{"formula": "Ba2CaC6O6N6", "sg": "R-3", "case": "O vacancy", "xc": "r²SCAN with HSE06 band edges", "remark": "further charges may be stable", "number of unpaired electrons per defect of charge +2": 0.00, "number of unpaired electrons per defect of charge +1": 1, "number of unpaired electrons per defect of charge 0": 0.00, "number of unpaired electrons per defect of charge -1": 1, "number of unpaired electrons per defect of charge -2": 0.00}
{"formula": "CaZn3O4", "sg": "Cm", "case": "Ca vacancy", "xc": "r²SCAN with HSE06 band edges", "number of unpaired electrons per defect of charge +3": 1, "number of unpaired electrons per defect of charge +2": 0.00, "number of unpaired electrons per defect of charge +1": 1, "number of unpaired electrons per defect of charge 0": 0.00, "number of unpaired electrons per defect of charge -1": 1, "number of unpaired electrons per defect of charge -2": 0.00}
{"formula": "BRbSe3", "sg": "P2_1/c", "case": "point defect H_i", "xc": "r²SCAN+rVV10 with HSE06 band edges", "number of unpaired electrons per defect of charge +1": 0.00, "number of unpaired electrons per defect of charge 0": 1, "number of unpaired electrons per defect of charge -1": 0.00}
{"formula": "CuHfScSe4", "sg": "Imma", "case": "point defect Mn_Hf", "xc": "r²SCAN with HSE06 band edges", "number of unpaired electrons per defect of charge 0": 3, "number of unpaired electrons per defect of charge -1": 4, "number of unpaired electrons per defect of charge -2": 5}
{"formula": "AgVO3·H2O", "sg": "Pnma", "case": "point defect Cl_O, 4c lattice site at (0.2, 0.25, 0.23) in reduced coordinates", "xc": "r²SCAN+rVV10 with HSE06 band edges", "remark": "further charges may be stable", "number of unpaired electrons per defect of charge +1": 0.00, "number of unpaired electrons per defect of charge 0": 1}
{"formula": "InLiMo3O8", "sg": "P3m1", "case": "point defect Mo_In", "xc": "r²SCAN with HSE06 band edges", "remark": "further charges may be stable", "number of unpaired electrons per defect of charge +2": 1, "number of unpaired electrons per defect of charge +1": 2, "number of unpaired electrons per defect of charge 0": 3}
{"formula": "Mo2Se3S", "sg": "P3m1", "case": "S on Mo's site, site 1a at 0 0 0", "xc": "r²SCAN+rVV10 with HSE06 band edges", "remark": "further charges may be stable", "number of unpaired electrons per defect of charge 0": 0.00, "number of unpaired electrons per defect of charge -1": 1}
{"formula": "O12Sc6W", "sg": "R-3", "case": "point defect Va_O, frac. coords [0.02, 0.22, 0.39], Wyckoff symbol 18f", "xc": "r²SCAN with HSE06 band edges", "remark": "further charges may be stable", "number of unpaired electrons per defect of charge +2": 0.00, "number of unpaired electrons per defect of charge +1": 1}